Computed values

HSE06+D3 predicts that COS (carbonyl sulfide) [R3m] ((101̄0) in-plane biaxial strain of +2%, no out-of-plane cell relaxation) has a calculated band gap Eg of 6.2 eV.